Calculations on tetragonal Nd₂MoO₆ (space group No. 142) (600 K) with r2SCAN meta-GGA yield a lattice thermal conductivity κL of an individual 100 nm crystallite along the a axis of 2.1 W/(m K), a grain-interior phonon thermal conductivity parallel to b at 100 nm grain size of 2.1 W/(m K) and a phonon thermal conductivity in the c direction inside one 100 nm grain of 1.2 W/(m K).

Calculations on MgZr₂In₃ (space group No. 65) with r2SCAN meta-GGA yield a formation energy of -0.40 eV/atom.

With r2SCAN meta-GGA, we obtain for CaBi₆O₄(AsO₄)₄ (space group No. 2) an average QTAIM charge of Ca of 1.66 e, an average QTAIM charge of Bi of 2.03 e, an average QTAIM charge of As of 2.81 e and an average QTAIM charge of O of -1.25 e.

Calculations on a Se_Ga center in CaGa₂Se₄ (space group No. 70) (32h site at (0.08, 0.3, 0.25)) with r2SCAN with HSE06 band edges yield a 0–0 transition energy for hole capture starting from charge state -3 of 2.27 eV, an E_rel (h⁺ capture at q = -3) of 0.55 eV, a photoluminescence peak energy for radiative recombination of a valence-band hole with the defect in charge state -3 of 1.72 eV and a 300 K emission peak width (FWHM) for capture of a VBM hole by the -3 charge state of 0.40 eV.

Calculations on C₁₂H₁₆B₂CaO₆ (space group No. 2) with r2SCAN+rVV10 shifted to the HSE06 gap yield a principal refractive index at 589 nm (13° from b) of 1.65, a refractive index at 589 nm for light polarized at 7° to a of 1.75 and a refractive index (589 nm, 22° from c) of 1.85.

Calculations on ordered Cu₄Se₂.₅S₀.₅ (space group No. 216) with r2SCAN meta-GGA yield a nearest-neighbour bond length d(Cu–S) of 2.23 angstrom and a nearest-neighbour bond length d(Cu–Se) of 2.35 angstrom.

Calculations on non-crystalline Si:H (42 at.% H, ρ = 1.797 g/cm³) with r2SCAN with HSE06's shift (remark: a learned potential made the glass; this method failed a lab check: refractive index) yield an index of refraction at 633 nm of 3.092.

With r2SCAN+U and HSE06, we obtain for MgMn₄O₈ (space group No. 7) a wavenumber of the most intense infrared band of 479 cm^-1, an intensity of the strongest infrared line of 1391 km/mol, a combined IR intensity of all vibrational modes of 10334 km/mol and a maximum polar-mode LO frequency ωLO of 725 cm^-1.

Calculations on Ti2FePt9 (space group P4/mmm) with r2SCAN meta-GGA yield a shear modulus of 111 GPa, a Young's modulus (Y) of 290 GPa, a negative ratio of transverse to axial strain of 0.31, a volumetric mass density of 17.7 g/cm^3, a K of 255 GPa and a universal anisotropic index of 0.32.

Calculations on KLiSnF₄ (space group No. 11) with HSE06 hybrid DFT yield a theoretical direct gap Eg^dir of 4.22 eV, a theoretical Eg^SOC of 3.92 eV and a theoretical smallest direct gap including spin–orbit coupling (SOC) of 4.21 eV.

Calculations on Mo₂CoRh₅ (space group No. 38) with r2SCAN meta-GGA yield a single-crystal elastic constant C44 of 129 GPa, a single-crystal elastic constant C55 of 115 GPa and a single-crystal elastic constant C66 of 117 GPa.

Calculations on Sr₂MgReO₆ (space group No. 12) with r2SCAN meta-GGA yield a ρλ along the worst axis of 44.3 ×10⁻¹⁶ Ω m² and a degree of spin polarization of the current of 100 %.

With r2SCAN meta-GGA, we obtain for Mo₂SiP (space group No. 44) a real permittivity ε′ at 633 nm of 11 and a dielectric loss factor ε″ at 633 nm wavelength of 17.

Calculations on Cu₃VS₄(100) on an AlGaN₂(100) [wurtzite (11-20)] substrate with r2SCAN+rVV10 yield a shortest interatomic distance across the interface of 1.88 angstrom.

Calculations on Mg₅Zn (space group No. 8) with r2SCAN meta-GGA yield an EFG Vzz (Zn) of 0.98 ×10²¹ V/m², a ηQ(Zn) of 0.69, a size of the Zn NMR quadrupolar coupling CQ of 2.90 MHz and a max. NQR freq. (Zn) of 0.807 MHz.

Calculations on RbTlCdSe₂ (space group No. 12) with HSE06 hybrid DFT yield a theoretical band gap of 1.95 eV.

Calculations on ordered Mg₀.₇₅Hg₀.₂₅Te (space group No. 215) (300 K) with r2SCAN+rVV10 yield a 50% thermal conductivity accumulation frequency of 37 cm^-1 and a 90% thermal conductivity accumulation frequency of 74 cm^-1.

Calculations on La₃Cu₂Zn₃ (space group No. 63) with r2SCAN meta-GGA yield a formation energy of -0.29 eV/atom.

Calculations on NiCu₃ (space group No. 221) (300 K) with r2SCAN meta-GGA yield a 50% thermal conductivity accumulation frequency of 144 cm^-1 and a 90% thermal conductivity accumulation frequency of 206 cm^-1.

Calculations on a Si_Mg center in Mg₂SiO₄ (space group No. 36) (crystallographic site 4a located at 0, 0.36, 0.17) with r2SCAN with HSE06 band edges (remark: further charges may be stable) yield a charge-state transition level (2+/0) referenced to the VBM of 5.36 eV and a charge-state transition level (2+/0) under the CBM of 1.39 eV.

Calculations on amorphous SiO₂/largely crystalline HfO₂ with an oxide layer whose cations are 75% Ce and 25% Tc with r2SCAN with HSE06's opening (remark: a learned potential made the glass) yield a theoretical VBM-to-CBM gap of the slab of 1.938 eV.

Calculations on Y vacancy in amorphous Y2O3 with HSE06 hybrid DFT (remark: this method missed its lab check; a learned potential made the glass) yield a standard deviation over sites of the vertical charge transition level above the VBM, charge -2 to -3 of 0.65 eV and a standard deviation over sites of the vertical charge transition level above the VBM, charge -3 to -2 of 0.05 eV.

Calculations on monolayer BiOI on VS2 with r2SCAN+rVV10 with HSE06 band edges (remark: this method failed a lab check: a barrier's change between two contacts, against spectra) yield a hole Schottky barrier of 1.26 eV.

With r2SCAN meta-GGA, we obtain for NbNiRu (space group No. 38) a bulk elastic modulus of 244 GPa.

Calculations on La₄SbAs₂Te (space group No. 10) with r2SCAN meta-GGA yield an a of 7.757 angstrom, a unit-cell parameter b of 4.479 angstrom, a length of lattice vector c of 7.838 angstrom, a volumetric mass density of 6.167 g/cm^3, a mean distance to the closest neighbouring atom of 3.131 angstrom and a conventional unit-cell parameter β of 109.2 deg.

Calculations on Al₄SnO₈ (space group No. 12) with r2SCAN meta-GGA yield a lowest optical phonon frequency at Γ (imaginary shown as negative) of 146.9 cm^-1, an average high-frequency dielectric constant of 3.059 and a long-wavelength refractive index n∞ averaged over polarisation directions of 1.749.

With r2SCAN meta-GGA, we obtain for IrSnBi (space group No. 216) an interband part of Im ε(ω) at a photon energy of 0.5 eV of 50, an interband part of Im ε(ω) at a photon energy of 0.75 eV of 17, an interband part of Im ε(ω) at a photon energy of 1 eV of 17, an interband part of Im ε(ω) at a photon energy of 1.25 eV of 20, an interband part of Im ε(ω) at a photon energy of 1.5 eV of 25 and an interband part of Im ε(ω) at a photon energy of 2 eV of 19.

Calculations on Sc₂GeO₅ (space group No. 15) with r2SCAN meta-GGA yield an energy separation between the two highest valence bands of 0.00 eV.

With r2SCAN+rVV10, we obtain for FeAl₃Si₂(001) on a Cu(110) substrate, lattice match 2 a work of separation W_sep of 3.60 J m-2, a shortest interatomic distance across the interface of 2.20 angstrom and a contact potential across the interface of 0.0249 eV.

With r2SCAN meta-GGA, we obtain for ZrSnGe₂O₇ (space group No. 5) an energy separation between the two highest valence bands of 1.66 eV.

Calculations on a Hᵢ center in CdGeAsP (space group No. 9) (growth conditions giving the lowest defect formation energy) with r2SCAN with HSE06 band edges (remark: further charges may be stable) yield a midgap formation energy of 1.37 eV.

Calculations on LiAgIn2S4 (space group I-4) with HSE06 hybrid DFT yield a volumetric mass density of 4.116 g/cm^3, a mean distance to the closest neighbouring atom of 2.476 angstrom, an a of 5.819 angstrom, a length of lattice vector c of 11.26 angstrom and a ⟨d⟩ from the Li site to its 4 NNs of 2.458 angstrom.